Simulation summary

With r2SCAN+rVV10, we obtain for AmCuTlSe3 (Cmcm) a convex hull distance ΔE_hull of 23 meV atom⁻¹, a cohesive energy (E_coh) of 3.82 eV/atom, an electronic DOS g(EF) of 0.48 per eV per atom, a bare Sommerfeld coefficient of 6.84 mJ/(mol K²), a volumetric mass density of 8.09 g/cm^3 and an E_form (SOC) of -0.957 eV/atom.
With r2SCAN+rVV10, we obtain for Fr4Ag3Cl10 (I4/mmm) a convex hull distance ΔE_hull of 8 meV atom⁻¹, an electronic DOS g(EF) of 0.28 per eV per atom, a bare Sommerfeld coefficient of 11.2 mJ/(mol K²), a volumetric mass density of 5.24 g/cm^3 and an E_form (SOC) of -1.479 eV/atom.
Calculations on strontium niobium gallium silicate (Sr3Ga3NbSi2O14) (P321) with r2SCAN yield a vibrational contribution to the entropy at 50 K of 32 J/(mol K), a vibrational contribution to the entropy at 100 K of 124 J/(mol K), a vibrational contribution to the entropy at 200 K of 304 J/(mol K), a vibrational contribution to the entropy at 298 K of 453 J/(mol K), a vibrational contribution to the entropy at 600 K of 784 J/(mol K) and a vibrational contribution to the entropy at 1000 K of 1060 J/(mol K).
With PBEsol+DMFT, we obtain for MoZrTi2S8 (P2/m) (uniaxial [100] strain of -2.25%, laterally clamped) an electronic specific heat coefficient of 16.18 mJ/(mol K²).
Calculations on NdMn12 (I-4m2) with r2SCAN yield a convex hull distance ΔE_hull of 9 meV atom⁻¹, an electronic DOS g(EF) of 0.43 per eV per atom, a bare Sommerfeld coefficient of 13.3 mJ/(mol K²), a volumetric mass density of 6.27 g/cm^3 and a net magnetic moment excluding 4f moments of 0.00 μB per formula unit.
With r2SCAN+rVV10, we obtain for PaGdTe4 (Imm2) a convex hull distance ΔE_hull of 0.0 meV atom⁻¹, a cohesive energy (E_coh) of 4.79 eV/atom, an electronic DOS g(EF) of 0.22 per eV per atom, a bare Sommerfeld coefficient of 3.06 mJ/(mol K²), a volumetric mass density of 8.18 g/cm^3 and an E_form (SOC) of -1.265 eV/atom.
With r2SCAN, we obtain for Ag2Ga4Al3 (P-1) a convex hull distance ΔE_hull of 125 meV atom⁻¹, a cohesive energy (E_coh) of 2.99 eV/atom, an electronic DOS g(EF) of 0.29 per eV per atom, a bare Sommerfeld coefficient of 6.12 mJ/(mol K²) and a volumetric mass density of 6.06 g/cm^3.
With r2SCAN+rVV10, we obtain for In2TeSe2 (I41md) a vibrational contribution to the entropy at 50 K of 48.5 J/(mol K), a vibrational contribution to the entropy at 100 K of 100.5 J/(mol K), a vibrational contribution to the entropy at 200 K of 173.5 J/(mol K), a vibrational contribution to the entropy at 298 K of 220.5 J/(mol K), a vibrational contribution to the entropy at 600 K of 306.0 J/(mol K) and a vibrational contribution to the entropy at 1000 K of 369.5 J/(mol K).